Calculated properties

DFT (r2SCAN) run on Mn3Sn (space group Pm-3m) (remark: not the ground state) finished: unit-cell volume = 66.54 Å³, number of atoms in the cell = 4
MACE-MPA-0 (machine-learned potential) run on ZrSiS4 (space group R-3m) (remark: doubtful: it relaxed to a cell whose proportions differ from the given one's by over 8%) finished: unit-cell volume (hexagonal axes, 18 atoms) = 327.0 Å³
MS-B86bl run on ReFe2Si3 (space group Cmmm) (remark: doubtful) finished: unit-cell volume (Z = 2) = 172.7 Å³
DFT (r2SCAN) run on RbNb3O4F2 (space group C2) finished: unit-cell volume (20 atoms) = 321.6 Å³
HSE12 run on Li3AcAs2 (space group P-3m1) finished: unit-cell volume = 122.0 Å³, number of formula units Z = 1
DFT (r2SCAN) run on PdPtNi2SiGe (space group P2_1/m) finished: unit-cell volume (Z = 2) = 157.2 Å³
rSCAN run on cubic TiS2 (space group Fd-3m) finished: unit-cell volume = 938.4 Å³, number of atoms in the cell = 48
DFT-PBE run on TiNbNi2Si4 (space group P2/m) finished: unit-cell volume = 109.9 Å³, number of formula units Z = 1
PBE+U run on KV2InF10 (space group Pmma) finished: unit-cell volume = 388.4 Å³, number of atoms in the cell = 28, volume per atom = 13.87 Å³
DFT (r2SCAN) run on superhydrous phase B (Mg10Si3O14(OH)4) (space group Pnnm) finished: unit-cell volume (Z = 2) = 621.6 Å³
r2SCAN+U run on NiMn2Cl6 (space group P2/m) finished: unit-cell volume (18 atoms) = 401.8 Å³
PET-OMAD-S (machine-learned potential) run on Sn7S2Se2Te3 (space group C2/m) finished: unit-cell volume = 769.1 Å³, number of atoms in the cell = 28
DFT (r2SCAN) run on K2Na3H5 (space group C2/m) finished: unit-cell volume (20 atoms) = 346.0 Å³
DFT (r2SCAN) run on PdGaIn4 (space group P4/mmm) finished: unit-cell volume = 138.7 Å³, number of formula units Z = 1
DFT-PBE run on LiCrGe (space group F-43m) finished: unit-cell volume = 206.5 Å³, number of atoms in the cell = 12, volume per atom = 17.21 Å³
DFT (r2SCAN) run on RuSb3O7 (space group C2) finished: unit-cell volume = 596.6 Å³, number of atoms in the cell = 44, volume per atom = 13.56 Å³
r2SCAN+rVV10 run on FeIn2Te4 (space group Cm) finished: unit-cell volume (Z = 6) = 1408 Å³
SevenNet-0 (machine-learned potential) run on TiMo2RuN4 (space group P-3m1) finished: unit-cell volume (8 atoms) = 81.98 Å³, volume per atom = 10.25 Å³
revPBE run on PdAg3 (space group Cmmm) finished: unit-cell volume = 142.4 Å³, number of formula units Z = 2
PET-OMat-S (machine-learned potential) run on MnSn2 (space group P4/mmm) (remark: not the ground state) finished: unit-cell volume (3 atoms) = 69.93 Å³, volume per atom = 23.31 Å³
rev-vdW-DF2 run on Ga2Te5 (space group C2/m) finished: unit-cell volume = 443.6 Å³, number of atoms in the cell = 14
DFT-PBEsol run on La2GaO2 (space group I4/mmm) finished: unit-cell volume = 216.5 Å³, number of formula units Z = 2
DFT (r2SCAN) run on WMo (space group Ama2) finished: unit-cell volume = 257.2 Å³, number of formula units Z = 8
DFT (r2SCAN) run on cubic pyrochlore Bi2Ti2O7 finished: unit-cell volume (Z = 8) = 1100 Å³
r2SCAN+rVV10 run on RbLaSe2 (space group R-3m) finished: unit-cell volume (hexagonal axes) = 403.6 Å³, number of atoms in the cell = 12
DFT-PBE run on GaAlSb2 (space group P-4m2) finished: unit-cell volume = 122.0 Å³, number of atoms in the cell = 4
DFT (r2SCAN) run on InCl2 (space group Pnna) finished: unit-cell volume (24 atoms) = 761.9 Å³
r2SCAN+U run on CuNi2O4 (space group Fd-3m) finished: unit-cell volume (Z = 8) = 543.8 Å³
DFT (r2SCAN) run on Li5ReO6 (space group P3_112) finished: unit-cell volume = 307.1 Å³, number of formula units Z = 3
DFT (r2SCAN) run on CdHfBi (space group Fmmm) finished: unit-cell volume (Z = 8) = 595.0 Å³, volume per atom = 24.79 Å³
hybrid DFT (HSE06) run on Ca6TiO8 (space group Fm-3m) finished: unit-cell volume = 835.8 Å³, number of formula units Z = 4
AM05 run on Ga4C3 (space group R-3m) finished: unit-cell volume (hexagonal axes, Z = 3) = 260.3 Å³